Formula, Symmetry, Case, Method, Result
La4BiTe3, No. 139, -, "a learned potential, quasi-harmonic to first order, at constant pressure, without any electrons' part, on a structure that the potential relaxed and DFT didn't", MLIP-predicted specific heat at constant pressure at 300 K 198.4 J/(mol K)
Sc4RuCo, No. 123, (001) plane strained biaxially by +1%, PBEsol+DMFT, electronic specific heat coefficient Cel/T 18.558 mJ/(mol K²)